## RbKNaAs in P6_3mc
r2SCAN results
unit cell volume (8 atoms): 273.4 Å³

## TlBa2SbO6 in C2/m
r2SCAN results
unit cell volume (Z = 2): 298.8 Å³

## C10H4Sb2S2 in P21/c
r2SCAN+D3(BJ) results
unit cell volume: 536.2 Å³
number of atoms in the cell: 36

## BaTi2PbO6 in P4/mmm
SevenNet-0 (machine-learned potential) results
unit cell volume (10 atoms): 128.3 Å³